Calculated properties

We ran AMSET without the carriers' screening of phonons (r2SCAN's bands fitted to HSE06's, with spin-orbit coupling) on monoclinic BaBiO3 (space group C2/m) (temperature: 900, bands: hse06, carriers: holes, doping: 19) and found that its μ_p at 900 K from AMSET is 7 cm² V⁻¹ s⁻¹, its AMSET hole mobility along the second-best axis at 900 K is 8 cm² V⁻¹ s⁻¹, its fraction of hole scattering due to polar phonons in the pure crystal at 900 K is 89 %, its hole POP scattering rate at 900 K (undoped crystal) is 387.3 per ps, its μ_p from AMSET at 900 K and 10¹⁹ holes/cm³ is 7 cm² V⁻¹ s⁻¹ and its hole conductivity σ_p from AMSET (10¹⁹ holes/cm³, 900 K) is 14 S/cm.

We ran AMSET without the carriers' screening of phonons (r2SCAN's bands fitted to HSE06's, with spin-orbit coupling) on orthorhombic ordered Mg0.75Zn0.25O (space group Pmn21) and found that its μ_p at 900 K from AMSET is 0.0 cm² V⁻¹ s⁻¹, its p-type PF_max (AMSET, 900 K) is 1.2 μW/(cm K²), its Seebeck coefficient calculated with AMSET at 900 K and a hole concentration of 10¹⁹ cm⁻³ is 620 uV/K, its p-type zT_max at 900 K for an assumed κ_lat is 0.11, its AMSET hole mobility along the second-best axis at 900 K is 0.0 cm² V⁻¹ s⁻¹ and its hole POP scattering rate at 900 K (undoped crystal) is 939.9 per ps.